Simulation summary

When tetragonal BeRh<sub>5</sub>Mg<sub>2</sub>B<sub>2</sub> (P4/mbm, #127) is calculated with r²SCAN, the width of hyperbolic range is 0.00 eV and the mean interband ε2 from 800 to 2500 nm is 28.

We ran r2SCAN+rVV10 on monoclinic C<sub>14</sub>H<sub>12</sub>ClCoN<sub>11</sub> (P2<sub>1</sub>, #4) and found that its bulk modulus is 16 GPa.

When tetragonal Ga<sub>2</sub>Se<sub>2</sub>Te (I4<sub>1</sub>md, #109) (uniaxially strained by -1% along [001]) is calculated with HSE06, the calculated smallest direct gap is 2.722 eV.

We ran r²SCAN on Ta2O5 (Cm) (remark: signs depend on the cell's orientation) and found that its ions' part of the Pockels coefficient (r33) is -1.37 pm/V, its ions' part of the Pockels coefficient (r11) is -1.45 pm/V, its ions' part of the Pockels coefficient (r51) is -1.22 pm/V, its ions' part of the Pockels coefficient (r62) is 1.18 pm/V, its ions' part of the Pockels coefficient (r13) is -0.77 pm/V and its ions' part of the Pockels coefficient (r21) is -0.91 pm/V.

When monoclinic Zr<sub>4</sub>PS<sub>5</sub> (C2/m, #12) is calculated with r²SCAN, the states at the Fermi level is 0.39 per eV per atom.

We ran optB88-vdW on cubic IrNbSi (F-43m, #216) and found that its calculated band gap is 0.4 eV.

When tetragonal Sn<sub>3</sub>AgPd<sub>4</sub>Ca<sub>2</sub> (P-4m2, #115) is calculated with r²SCAN, the mean Bader charge (Ca) is 1.46 e, the mean Bader charge (Pd) is -0.81 e, the mean Bader charge (Ag) is -0.20 e and the mean Bader charge (Sn) is 0.17 e.

When the cubic zinc sulfide (110)/rhombohedral calcium cyanamide (01-12) heterojunction is calculated with r2SCAN+rVV10 with HSE06 band edges, the valence offset (film less substrate) is 0.799 eV and the conduction offset (film less substrate) is -0.651 eV.

When NbPt<sub>2</sub>/gallium arsenide (110) is calculated with r²SCAN, the interface energy is 1.13 J/m².

When orthorhombic AgY<sub>2</sub>RbTe<sub>4</sub> (Cmcm, #63) is calculated with r2SCAN+rVV10, the energy above hull is 19 meV/atom, the cohesive energy is 4.20 eV/atom, the density is 5.57 g/cm³ and the formation energy with spin-orbit coupling is -1.351 eV/atom.

We ran PBEsol+DMFT on tetragonal Fe<sub>7</sub>Mn (I4/mmm, #139) and found that its largest lasting moment of a d shell in the paramagnet is 1.835 μB and its largest instantaneous moment of a d shell is 2.630 μB.

When monoclinic SnMnRbBr<sub>5</sub> (C2/c, #15) is calculated with r2SCAN+U+rVV10, the nearest neighbours (Mn–Br) is 2.51 Å, the nearest neighbours (Sn–Br) is 2.85 Å and the nearest neighbours (Rb–Br) is 3.34 Å.

We ran r2SCAN + spin-orbit coupling on tetragonal AgYSe<sub>2</sub> (P-42<sub>1</sub>m, #113) and found that its undoped Seebeck coefficient (a, 900 K) is -1 μV/K and its undoped Seebeck coefficient (c, 900 K) is -288 μV/K.

We ran optB86b-vdW on alpha-Mg3Bi2 (P-3m1) and found that its elastic constant C33 is 70.4 GPa, its elastic constant C44 is 14.5 GPa and its elastic constant C66 is 15.0 GPa.

We ran r²SCAN on orthorhombic Pd<sub>8</sub>Zr<sub>2</sub>Si (Immm, #71) and found that its states at the Fermi level is 0.32 per eV per atom.

We ran r²SCAN on hexagonal Ca<sub>3</sub>SiO<sub>5</sub> (P6<sub>3</sub>mc, #186) (remark: signs depend on the cell's orientation) and found that its piezoelectric strain coefficient (d15) is 3.6 pC/N, its piezoelectric strain coefficient (d31) is 4.2 pC/N and its piezoelectric strain coefficient (d33) is -10.4 pC/N.

We ran r²SCAN on CsRuO4Cl (No. 216) (nonmagnetic calculation) and found that its density is 3.91 g/cm³ and its cohesive energy is 3.94 eV/atom.

We ran r²SCAN on orthorhombic BiLuO<sub>3</sub> (Pnma, #62) and found that its formation energy is -2.5 eV per atom.

When tetragonal CuLi<sub>2</sub>RbSe<sub>2</sub> (I4mm, #107) is calculated with PBEsol+D3 (remark: without LO-TO splitting), the highest zone-center phonon frequency is 369 cm⁻¹.

We ran PBEsol on a (010)-oriented film of Al<sub>7</sub>Ga<sub>2</sub>W<sub>2</sub> (thickness t ≈ 12 Å (ordered-cell indices)) and found that its density of states within about 0.2 eV of the Fermi level is 0.521 states/eV per atom.

We ran r2SCAN+U+rVV10 on cubic CrInRb<sub>2</sub>Br<sub>6</sub> (Fm-3m, #225) and found that its energy above hull is 53 meV/atom and its density is 4.17 g/cm³.

When hexagonal Co<sub>3</sub>Sc (P6<sub>3</sub>/mmc, #194) is calculated with r²SCAN, the volume is 13 Å³ per atom.

When the (1 0 0) face of tetragonal TiAgLaO<sub>4</sub> (P4/nmm, #129) (top layer TiAgLaO4, then TiAgLaO4, from the bulk band edges) is calculated with HSE06, the surface electron affinity is 3.1 eV.

When the (1 0 1) face of tetragonal Rh<sub>2</sub>LaSi<sub>2</sub> (I4/mmm, #139) (top layer Si, then Rh) is calculated with r²SCAN, the tensile surface stress averaged over directions is 1.6 N/m.